crystal & space group & functional & volume of the unit cell [Å³] & number of atoms in the cell \\
\hline
SrZnTeO5 & C2/c & DFT (PBEsol) & 434.9 & 32 \\